Within r²SCAN+rVV10 with HSE06 band edges, C on Sb's site in SrZn2Sb2 [P-3m1] is found to have a transition level above valence band (0/-1) of 0.01 eV and a transition level below conduction band (0/-1) of 0.36 eV. Interstitial Y in Y(BH4)3 [Fm-3c] was studied in r²SCAN with HSE06 band edges (remark: further charges may be stable), where its transition level above valence band (+3/+2) equals 2.56 eV, its transition level below conduction band (+3/+2) equals 3.34 eV, its transition level above valence band (+2/+1) equals 4.10 eV, its transition level below conduction band (+2/+1) equals 1.80 eV and its transition level above valence band (+1/0) equals 4.65 eV. A nearest-neighbor Si_Hf–Ti_Hf pair in zircon-type HfSiO₄ was studied in PBE0 (remark: the host may rearrange around Si_Hf–Ti_Hf(+2)), where its transition level above valence band (+2/+1) equals 0.83 eV. Within DD-RSH-CAM, V_N in Ti₃O₃N₂ [Cm] (2a site at (0.82, 0, 0.06)) is found to have a transition level above valence band (+3/+2) of 2.98 eV and a transition level below conduction band (+3/+2) of 0.50 eV. Ca_Cu in CuPN₂ [I-42d] was studied in r²SCAN with HSE06 band edges, where its transition level above valence band (+1/0) equals 3.23 eV and its transition level below conduction band (+1/0) equals 0.05 eV. Li_Zn in spinel ZnGa₂O₄ [Fd-3m] was studied in r²SCAN with HSE06 band edges, where its transition level above valence band (0/-1) equals 0.92 eV and its transition level below conduction band (0/-1) equals 3.48 eV. F_N in Y(CN₂)F [P2₁/m] (Wyck. 2e, frac. coords [0.14, 0.25, 0.88]) was studied in r²SCAN with HSE06 band edges (remark: further charges may be stable), where its transition level above valence band (+2/0) equals 0.83 eV and its transition level below conduction band (+2/0) equals 3.73 eV. Within HSE06, Cr on Mg's site in MgCd4Te5 [R3m] is found to have a transition level above valence band (+1/0) of 0.01 eV, a transition level below conduction band (+1/0) of 1.78 eV, a transition level above valence band (0/-1) of 1.42 eV and a transition level below conduction band (0/-1) of 0.37 eV. Si_N in Sr(SCN)₂ [C2/c] was studied in HSE06, where its transition level above valence band (+3/+2) equals 0.72 eV, its transition level below conduction band (+3/+2) equals 4.29 eV, its transition level above valence band (0/-1) equals 2.68 eV and its transition level below conduction band (0/-1) equals 2.33 eV. Within r²SCAN with HSE06 band edges, Ta_In in ZnInGaO₄ [R3m] (remark: further charges may be stable) is found to have a transition level above valence band (+2/+1) of 2.90 eV, a transition level below conduction band (+2/+1) of 0.11 eV and a transition level below conduction band (+1/0) of 0.03 eV. Sn on Bi's site in BiMgVO5 [P21/c] was studied in r²SCAN with HSE06 band edges (remark: further charges may be stable), where its transition level above valence band (+1/-1) equals 2.43 eV and its transition level below conduction band (+1/-1) equals 1.97 eV. Pb_Bi in sillenite-type Bi₁₂GeO₂₀ was studied in HSE06, where its transition level above valence band (+1/-1) equals 0.99 eV and its transition level below conduction band (+1/-1) equals 2.63 eV.